r²SCAN+rVV10 run on tetragonal FeNi(100)/tetragonal AgInSe2(110) finished: shortest interatomic distance across the interface = 2.36 angstrom, interface dipole = -0.260 eV
r²SCAN with spin–orbit coupling run on Ag2SnSeS2 (space group Cmc2_1, #36), n-type conduction (remark: The undoped crystal's own electrons and holes change the coefficient by 10 μV/K or more up to 10¹⁸ per cm³ at 600 K and up to 10¹⁹ at 900 K, and the second set's often at heavier doping and lower temperature too. Those values hang on the gap, and on giving electrons and holes the same relaxation time. r2SCAN usually makes a gap too narrow. HSE06 gives these bands a gap of 1.04 eV) finished: thermopower S with 1e+18 carriers/cm³ at 900 K = -196 uV/K, thermopower S with 1e+19 carriers/cm³ at 900 K = -179 uV/K, thermopower S with 1e+20 carriers/cm³ at 900 K = -76 uV/K
r2SCAN run on ScNiIn (space group Pmma, #51) finished: orbital-resolved DOS at EF for Sc 3d (eV⁻¹ per Sc atom) = 0.97, orbital-resolved DOS at EF for Ni 3d (eV⁻¹ per Ni atom) = 0.44, orbital-resolved DOS at EF for In 5s (eV⁻¹ per In atom) = 0.025, orbital-resolved DOS at EF for In 5p (eV⁻¹ per In atom) = 0.51
MACE-MPA-0 (machine-learned potential) run on Na2MgZrSe4 (space group P2/m, #10), (010) in-plane biaxial strain of -0.5% finished: strain energy per atom = 0.315 meV/atom, average in-plane stress (tensile positive) = -0.431 GPa